Calculated properties

When IrSb$_{2}$O$_{6}$ in P4$_{2}$/mnm, no. 136 is calculated with r²SCAN, the conventional cell volume is 216.9 Å³ and the number of formula units Z is 2.

When C$_{14}$H$_{16}$N$_{2}$O$_{6}$Zn in P2$_{1}$/c, no. 14 is calculated with r2SCAN+rVV10, the unit cell volume is 695.8 Å³, the number of atoms in the cell is 78 and the volume per atom is 8.920 Å³.

When tetragonal iron monotelluride is calculated with GGA-PBE, the unit-cell volume (Z = 2) is 96.96 Å³.

We ran SevenNet-0 (machine-learned potential) on thallium gallium aluminum arsenide (TlGa$_{3}$Al$_{2}$As$_{6}$) in P3m1, no. 156 and found that its cell volume V (12 atoms) is 302.0 Å³ and its volume per atom is 25.17 Å³.